First-principles data

Calculations on Ir6GaAl5 [Cmmm, orthorhombic] with DFT-r2SCAN yield a reflectivity for light of wavelength 450 nm of 41 %, a reflectivity for light of wavelength 550 nm of 43 %, a reflectivity for light of wavelength 633 nm of 47 % and a reflectivity for light of wavelength 650 nm of 48 %.
Calculations on Pd8Si2As [C2/m, monoclinic] with DFT-r2SCAN yield a reflectivity for light of wavelength 450 nm of 49 %, a reflectivity for light of wavelength 550 nm of 54 %, a reflectivity for light of wavelength 633 nm of 53 % and a reflectivity for light of wavelength 650 nm of 54 %.